{"formula": "TiGeO4", "sg": "I-4m2", "xc": "PBEsol", "cell volume V [Å³]": 132.4, "number of atoms in the cell": 12, "volume per atom [Å³]": 11.04}
{"formula": "monoclinic bismuth tungstate", "sg": "C2/m", "xc": "PET-OMAD-S (machine-learned potential)", "cell volume V (36 atoms) [Å³]": 495.3}
{"formula": "Hf18Si19", "sg": "Pmmn", "xc": "r2SCAN", "conventional cell volume [Å³]": 1244, "number of formula units Z": 2}
{"formula": "tetragonal Cu2 Nb1 Ti2 Zn5", "sg": "P4/mbm", "xc": "r2SCAN", "unit cell volume (20 atoms) [Å³]": 287.8, "volume per atom [Å³]": 14.39}
{"formula": "Al3VO6", "sg": "P-1", "xc": "r²SCAN+U", "unit-cell volume [Å³]": 178.4, "number of formula units Z": 2}
{"formula": "tetragonal ordered W₁.₅Mo₁.₅Al", "sg": "P4̄m2", "xc": "SOGGA", "cell volume [Å³]": 121.0, "number of atoms in the cell": 8}
{"formula": "cubic potassium hexachlorotechnetate", "sg": "Fm3̄m", "xc": "r²SCAN+rVV10", "cell volume V (36 atoms) [Å³]": 915.8}
{"formula": "Ti2NbMoFe2", "sg": "C2/m", "xc": "r2SCAN", "cell volume V [Å³]": 177.7, "number of formula units Z": 2}